Computed values

Calculations on P4/nmm SrHCl(001) on P4/nmm PbClF(001), fit 2 with r2SCAN+rVV10 with HSE06 band edges yield a valence band discontinuity ΔE_v (positive if higher in SrHCl) of 1.23 eV and a conduction band discontinuity ΔE_c (positive if higher in SrHCl) of 1.98 eV.
With r2SCAN+rVV10 with HSE06 band edges, we obtain for the ZnGeN₂(010)/CuBSe₂(101) heterointerface a valence band discontinuity ΔE_v (positive if higher in ZnGeN₂) of -1.78 eV and a conduction band discontinuity ΔE_c (positive if higher in ZnGeN₂) of -0.86 eV.
With r2SCAN+rVV10 with dielectric-dependent hybrid r2SCAN band edges, we obtain for F-43m CuI(110) on I-42d AgInSe2(110) (remark: not checked against measurements) a valence band discontinuity ΔE_v (positive if higher in CuI) of 0.26 eV and a conduction band discontinuity ΔE_c (positive if higher in CuI) of 2.15 eV.
With r2SCAN+rVV10 with dielectric-dependent hybrid r2SCAN band edges, we obtain for the CuCl(110)/SiGe(110) heterointerface (remark: this method missed its lab check) a valence band discontinuity ΔE_v (positive if higher in CuCl) of -2.59 eV.
Calculations on the SnF₄(001)/BaO(100) heterointerface with r2SCAN+rVV10 with HSE06 band edges yield a valence band discontinuity ΔE_v (positive if higher in SnF₄) of -5.30 eV and a conduction band discontinuity ΔE_c (positive if higher in SnF₄) of -2.98 eV.
With r2SCAN+rVV10 with dielectric-dependent hybrid r2SCAN band edges, we obtain for F-43m ZnTe(110) on F-43m GaSb(110) a valence band discontinuity ΔE_v (positive if higher in ZnTe) of -0.88 eV. When the interface of GaSb with ZnTe is measured, the valence band offset is 0.34 eV (GaSb's edge is the higher, (110) face, crystalline ZnTe on GaSb(110), photoemission).
Calculations on the cubic La₂O₃(110)/InI(001) heterointerface with r2SCAN+rVV10 with HSE06 band edges yield a valence band discontinuity ΔE_v (positive if higher in La₂O₃) of -2.37 eV and a conduction band discontinuity ΔE_c (positive if higher in La₂O₃) of 1.13 eV.
Calculations on the ZnSiAs₂(110)/GaAs(110) heterointerface with r2SCAN+rVV10 with HSE06 band edges (remark: not checked against measurements) yield a valence band discontinuity ΔE_v (positive if higher in ZnSiAs₂) of -0.16 eV and a conduction band discontinuity ΔE_c (positive if higher in ZnSiAs₂) of 0.22 eV.
With r2SCAN+rVV10 with HSE06 band edges, we obtain for the BaSe₃(100)/AuBr(001) heterointerface a valence band discontinuity ΔE_v (positive if higher in BaSe₃) of 0.08 eV and a conduction band discontinuity ΔE_c (positive if higher in BaSe₃) of -0.57 eV.
Calculations on the hexagonal BN(0001)/Te₃SeO₈(001) heterointerface with r2SCAN+rVV10 with HSE06 band edges yield a valence band discontinuity ΔE_v (positive if higher in BN) of 0.49 eV and a conduction band discontinuity ΔE_c (positive if higher in BN) of 2.09 eV.
Calculations on the RbCl(100)/YPtSb(100) heterointerface with r2SCAN+rVV10 with HSE06 band edges yield a valence band discontinuity ΔE_v (positive if higher in RbCl) of -5.49 eV and a conduction band discontinuity ΔE_c (positive if higher in RbCl) of 0.16 eV.
Calculations on the Cs₂TeCl₆(110)/RbO(001) heterointerface with r2SCAN+rVV10 with HSE06 band edges yield a valence band discontinuity ΔE_v (positive if higher in Cs₂TeCl₆) of -1.07 eV and a conduction band discontinuity ΔE_c (positive if higher in Cs₂TeCl₆) of -1.38 eV.
With HSE06, we obtain for the AgGaTe₂(110)/AgAlTe₂(110) heterointerface, fit 4 (remark: this method missed its lab check) a valence band discontinuity ΔE_v (positive if higher in AgGaTe₂) of 0.18 eV and a conduction band discontinuity ΔE_c (positive if higher in AgGaTe₂) of -0.71 eV.
Calculations on the TlBr(100)/Cu₂WS₄(001) heterointerface with r2SCAN+rVV10 with HSE06 band edges yield a valence band discontinuity ΔE_v (positive if higher in TlBr) of 1.30 eV and a conduction band discontinuity ΔE_c (positive if higher in TlBr) of 0.85 eV.
With r2SCAN+rVV10 with HSE06 band edges, we obtain for Pbca HfO2(010) on Fm-3m Li2Se(111) a valence band discontinuity ΔE_v (positive if higher in HfO₂) of -2.75 eV and a conduction band discontinuity ΔE_c (positive if higher in HfO₂) of -0.412 eV.
Calculations on the AlAs(110)/SiGe(110) heterointerface, fit 2 with r2SCAN+rVV10 (remark: this method missed its lab check) yield a valence band discontinuity ΔE_v (positive if higher in AlAs) of -0.85 eV and a conduction band discontinuity ΔE_c (positive if higher in AlAs) of 0.14 eV.